DFT results

VB2 on 3C-SiC(001) / r2SCAN / interfacial energy γ 2.39 J/m^2
Ca4 Ga3 Pd1 in Pmm2, #25 / r2SCAN / bare conduction-electron plasma energy Ep 3.44 eV / lowest unscreened intraband plasma energy over electric-field directions 1.79 eV / energy of the lowest plasmon mode 11.08 eV / LSPR quality factor −ε′/ε″ (λ = 633 nm) 0.43 / solar-weighted absorptance of an optically thick sample 39 % / T_lum (film thickness 10 nm) 36 %
Ge1 Sc4 Se3 in Cmmm, #65 / PBEsol / ΘD (elastic) 391.5 K
Br8 Hg2 La1 Rb1 in P-1, #2 / r2SCAN+rVV10 / average Bader volume of Rb 30.5 Å³ / average Bader volume of La 21.7 Å³ / average Bader volume of Hg 23.9 Å³ / average Bader volume of Br 39.1 Å³
Co2 Sc2 Sn1 in Cmmm, #65 / r2SCAN / volume magnetization μ0M 0.24 T / Fermi-level spin polarization -5 %
Ba3 O9 Sc2 Ta1 in P-3m1, #164, (01-11) slab, terminated by Ba3O3 over Sc2TaO6 and, on the other side, terminated by Sc2TaO6 over Ba3O3 / r2SCAN / mean E_surf 1.08 J/m^2 / average isotropic surface stress (positive = tensile) 2.0 N/m
Ir2 La2 Mg1 in Immm, #71 / r2SCAN / Bader partial charge averaged over La sites 1.35 e / Bader partial charge averaged over Mg sites 1.42 e / Bader partial charge averaged over Ir sites -2.06 e
Ba1 Ge1 P1 in Pmma, #51 / r2SCAN+rVV10 / Ba 5p electron count per atom (filled states) 6.0 / band center ε_5p − EF of occupied Ba states -13.30 eV / Ge 4s electron count per atom (filled states) 1.5 / band center ε_4s − EF of occupied Ge states -8.36 eV / Ge 4p electron count per atom (filled states) 2.8 / P 3p electron count per atom (filled states) 4.2
C2H9B3Cl2N4 in P-1, #2 / r2SCAN+rVV10 / n-type DOS effective mass 1.7 m₀ / effective density of states for electrons at T = 300 K 5.6e+19 cm⁻³ / energy difference between the first and second conduction bands 0.05 eV / hole effective mass 5.9 m₀ / hole DOS mass mdh 8.5 m₀ / effective density of states in the valence band at 300 K 6.2e+20 cm⁻³
Ge1 Li2 S4 Zn1 in Pc, #7 / r2SCAN / absolute value of the nuclear quadrupole coupling constant of germanium 2.38 MHz / position of the highest-frequency peak in the germanium NQR spectrum 0.381 MHz
alpha-niobium(IV) oxide, 300 K / r2SCAN / median mean free path Λ of thermal energy carriers 26 nm / median group velocity of heat-carrying phonons 3.6 km s⁻¹ / median relaxation time τ of the heat carriers 7.3 ps
N7 Sc5 Y2 in C2/m, #12 / PET-MAD-S 1.6 (machine-learned potential) / lowest zone-center optical phonon frequency (negative if imaginary) 167.4 cm-1